Within r²SCAN, In<sub>2</sub>Pd<sub>4</sub>Ba (I4/mcm) is found to have a V<sub>zz</sub> at the Ba nucleus of 15.6 ×10²¹ V/m², a η of the EFG at Ba of 0.00, an absolute value of the nuclear quadrupole coupling constant of barium of 89.1 MHz, a maximum barium nuclear quadrupole resonance (NQR) frequency of 44.6 MHz, a V<sub>zz</sub> at the Pd nucleus of 7.60 ×10²¹ V/m² and a η of the EFG at Pd of 0.56.
Within SOGGA11, RuMoNb<sub>2</sub> (Fm-3m) is found to have a polycrystalline Poisson's ratio ν (Hill average) of 0.321, a speed of sound (longitudinal, polycrystalline) of 5.807 km s⁻¹, a v<sub>t</sub> (polycrystal) of 2.982 km s⁻¹ and a θ<sub>D</sub>^el of 394.3 K.
Within r²SCAN, Zn<sub>4</sub>CuRh<sub>5</sub> (P4/mmm) is found to have a C<sub>abs</sub>/V of a small sphere in water (400–700 nm) of 19 μm²/μm³ and a C<sub>abs</sub>/V of a small sphere in water (700–1350 nm) of 5.7 μm²/μm³.
Within r²SCAN, Ir<sub>2</sub>Si (Pnma) is found to have an a-axis lattice constant of 5.280 Å, a cell length b of 3.984 Å, a cell length c of 7.669 Å, a ρ<sub>calc</sub> of 16.98 g/cm³, an average nearest-neighbor distance of 2.423 Å and an average distance from Si to its 7 nearest neighbors of 2.476 Å. As measured, it has a density of 17.066 g/cm³ (X-ray).
Within r²SCAN, RbCs<sub>5</sub>F<sub>6</sub> (C2/m) is found to have an electron band mass of 0.44 mₑ.
Within r²SCAN, In<sub>4</sub>IrCoSr<sub>2</sub> (Amm2) is found to have an average distance from Co to its 9 nearest neighbors of 2.888 Å.
calcium zinc phosphate (P-1) (for T = 600 K) was studied in r²SCAN, where its phonon frequency below which 50% of the heat is carried equals 45 cm-1 and its phonon frequency below which 90% of the heat is carried equals 161 cm-1.
Within PBEsol, substitutional rhenium on the gallium site (Re<sub>Ga</sub>) in chalcopyrite silver gallium ditelluride (1/8 substitution) is found to have a substitution energy of 3.4 eV.
Within HSE06, a magnesium–vacancy defect pair (Mg<sub>Ga</sub>–V<sub>Ga</sub>) in wurtzite gallium(III) nitride (P6<sub>3</sub>mc) (remark: the host may rearrange around Mg_Ga–v_Ga(0); Mg_Ga–v_Ga can rearrange into a lower defect) is found to have an ε(0/−) − E<sub>v</sub> of 1.21 eV and an E<sub>c</sub> − ε(0/−) of 1.99 eV.
Within r²SCAN, Pb<sub>4</sub>SSe<sub>2</sub>Te (R3m) (under biaxial strain of +1.5% in the (11-20) plane) (remark: without LO-TO splitting) is found to have a highest optical phonon frequency at Γ of 198 cm-1.
Within r²SCAN, Hg<sub>2</sub>KFr<sub>3</sub>F<sub>9</sub> (P-3m1) is found to have a Curie temperature T<sub>C</sub> of 105 K, a molecular-field ordering temperature of 290 K and a Curie–Weiss temperature of 259 K.
Within HSE06+D3(BJ), C<sub>7</sub>H<sub>7</sub>ClO<sub>4</sub> (P-1) (pressure: 1 GPa) (remark: doubtful: the cell isn't fully relaxed) is found to have a theoretical bandgap energy of 3.6 eV.